First-principles data

1. monoclinic TaW3S4Te4 (Pm): r²SCAN+D3(BJ) unit-cell volume 266.8 Å³, number of formula units Z 1, volume per atom 22.23 Å³